r2SCAN+DMFT at 600 K with a fixed double counting predicts that TiVCrC (space group P4/nmm) (double counting: fixed, bands: r2scan, kelvin: 600) has a magnetic ions' share of the states at the poorer edge of the gap by DMFT, taken as 0 if there is no gap or a wide band sets it of 0.00 % and an electronic heat capacity coefficient by DMFT of 14.0 mJ/(mol K²).

r2SCAN+DMFT at 600 K with a fixed double counting predicts that Hf4NiSi (space group P4/mcc) has a magnetic ions' share of the states at the poorer edge of the gap by DMFT, taken as 0 if there is no gap or a wide band sets it of 0.00 % and an electronic heat capacity coefficient by DMFT of 12.12 mJ/(mol K²).